Computed values

## K3NaOs2O9 (P63/mmc)
DFT (r2SCAN) results
mean Bader charge on potassium atoms: 0.89 e
mean Bader charge on sodium atoms: 0.89 e
mean Bader charge on osmium atoms: 2.70 e
mean Bader charge on oxygen atoms: -0.99 e

## Ra2YbAmO6 (No. 225)
hybrid DFT (HSE06) results
calculated energy gap: 3.1 eV

## TaRhPt4 (No. 12)
DFT (r2SCAN) results
DOS at EF with SOC: 0.75 per eV per atom
cohesive energy with SOC: 6.07 eV atom⁻¹

## MnCrVO4 (No. 74)
r2SCAN+U results
convex hull distance ΔE_hull: 5 meV/atom
ρ_calc: 4.81 g/cm³